Simulation summary

formula & symmetry & method & result \\
\hline
WMo$_2$Te$_2$S$_4$ & P3m1 & r²SCAN+rVV10 & energy above the convex hull 86 meV per atom; E$_{coh}$ per atom 4.84 eV atom⁻¹; D(E$_F$) 0.07 per eV per atom; unrenormalized Sommerfeld coefficient γ$_0$ 1.35 mJ/(mol K²); ρ$_{calc}$ 6.69 g/cm³; formation energy per atom including spin-orbit coupling -0.640 eV atom⁻¹ \\
SrLaY$_2$S$_4$ & P2/m & r²SCAN & energy above the convex hull 26 meV per atom; E$_{coh}$ per atom 5.56 eV atom⁻¹; D(E$_F$) 0.41 per eV per atom; unrenormalized Sommerfeld coefficient γ$_0$ 7.76 mJ/(mol K²); ρ$_{calc}$ 4.71 g/cm³ \\
RbNa2(O2)2 & P1 & r²SCAN & energy above the convex hull 57 meV per atom; E$_{coh}$ per atom 3.07 eV atom⁻¹; D(E$_F$) 0.38 per eV per atom; unrenormalized Sommerfeld coefficient γ$_0$ 6.30 mJ/(mol K²); ρ$_{calc}$ 3.08 g/cm³ \\
Y$_6$AuSe$_2$S$_3$ & C2/m & r²SCAN & energy above the convex hull 8 meV per atom; E$_{coh}$ per atom 5.47 eV atom⁻¹; D(E$_F$) 0.37 per eV per atom; unrenormalized Sommerfeld coefficient γ$_0$ 10.4 mJ/(mol K²); ρ$_{calc}$ 5.95 g/cm³; formation energy per atom including spin-orbit coupling -1.982 eV atom⁻¹ \\
Ti$_3$W(PO$_4$)$_6$ & R3 & r²SCAN & vibrational entropy at 50 K 37 J/(mol K); vibrational entropy at 100 K 133 J/(mol K); vibrational entropy at 200 K 343 J/(mol K); vibrational entropy at 298 K 534 J/(mol K); vibrational entropy at 600 K 979 J/(mol K); vibrational entropy at 1000 K 1370 J/(mol K) \\
InSiS3 & P-31m & r²SCAN+rVV10 & vibrational entropy at 50 K 13.5 J/(mol K); vibrational entropy at 100 K 41.0 J/(mol K); vibrational entropy at 200 K 94.0 J/(mol K); vibrational entropy at 298 K 134.5 J/(mol K); vibrational entropy at 600 K 215.0 J/(mol K); vibrational entropy at 1000 K 277.0 J/(mol K) \\
WNiPt$_2$ & I4/mmm & r²SCAN & energy above the convex hull 33 meV per atom; E$_{coh}$ per atom 6.24 eV atom⁻¹; D(E$_F$) 0.63 per eV per atom; unrenormalized Sommerfeld coefficient γ$_0$ 5.92 mJ/(mol K²); ρ$_{calc}$ 18.69 g/cm³; formation energy per atom including spin-orbit coupling -0.231 eV atom⁻¹ \\
Nb$_{14}$IrPt & Cmmm & r²SCAN & energy above the convex hull 43 meV per atom; E$_{coh}$ per atom 6.63 eV atom⁻¹; D(E$_F$) 0.83 per eV per atom; unrenormalized Sommerfeld coefficient γ$_0$ 31.2 mJ/(mol K²); ρ$_{calc}$ 10.02 g/cm³; formation energy per atom including spin-orbit coupling -0.209 eV atom⁻¹ \\
Sr5TeSe4 & I4/m & r²SCAN+rVV10 & vibrational entropy at 50 K 56 J/(mol K); vibrational entropy at 100 K 166 J/(mol K); vibrational entropy at 200 K 319 J/(mol K); vibrational entropy at 298 K 414 J/(mol K); vibrational entropy at 600 K 586 J/(mol K); vibrational entropy at 1000 K 713 J/(mol K) \\
MnCr$_2$Se$_6$ & C2/m & r²SCAN+rVV10 & isochoric heat capacity C$_V$ at T = 50 K 65.7 J/(mol K); isochoric heat capacity C$_V$ at T = 100 K 144.9 J/(mol K); isochoric heat capacity C$_V$ at T = 200 K 198.0 J/(mol K); isochoric heat capacity C$_V$ at T = 298 K 211.5 J/(mol K); isochoric heat capacity C$_V$ at T = 600 K 221.4 J/(mol K); isochoric heat capacity C$_V$ at T = 1000 K 223.2 J/(mol K) \\
NbTe$_4$ & P4/mcc & r²SCAN+rVV10 & energy above the convex hull 18 meV per atom; E$_{coh}$ per atom 3.72 eV atom⁻¹; D(E$_F$) 0.29 per eV per atom; unrenormalized Sommerfeld coefficient γ$_0$ 3.45 mJ/(mol K²); ρ$_{calc}$ 6.80 g/cm³; formation energy per atom including spin-orbit coupling -0.363 eV atom⁻¹ \\
D03 Fe$_3$Al & - & a learned potential, harmonic, at constant volume, on a structure that the potential relaxed and DFT didn't & harmonic phonon heat capacity at 298 K calculated with a machine-learned potential 89.2 J/(mol K) \\
GdPdAl & Pnma & r²SCAN & energy above the convex hull 0.0 meV per atom; E$_{coh}$ per atom 4.77 eV atom⁻¹; D(E$_F$) 0.46 per eV per atom; unrenormalized Sommerfeld coefficient γ$_0$ 3.21 mJ/(mol K²); ρ$_{calc}$ 7.98 g/cm³ \\
Sr$_3$InCrO$_6$ & R$\bar{3}$c & r²SCAN+U & vibrational entropy at 50 K 14 J/(mol K); vibrational entropy at 100 K 60 J/(mol K); vibrational entropy at 200 K 163 J/(mol K); vibrational entropy at 298 K 245 J/(mol K); vibrational entropy at 600 K 418 J/(mol K); vibrational entropy at 1000 K 554 J/(mol K) \\
Ti$_6$Al$_7$ & R$\bar{3}$m & r²SCAN & energy above the convex hull 42 meV per atom; E$_{coh}$ per atom 4.50 eV atom⁻¹; D(E$_F$) 0.52 per eV per atom; unrenormalized Sommerfeld coefficient γ$_0$ 15.9 mJ/(mol K²); ρ$_{calc}$ 3.79 g/cm³ \\
HfMn4Al8 & I4/mmm & r²SCAN & energy above the convex hull 34 meV per atom; E$_{coh}$ per atom 4.01 eV atom⁻¹; D(E$_F$) 0.46 per eV per atom; unrenormalized Sommerfeld coefficient γ$_0$ 14.2 mJ/(mol K²); ρ$_{calc}$ 5.30 g/cm³; formation energy per atom including spin-orbit coupling -0.316 eV atom⁻¹ \\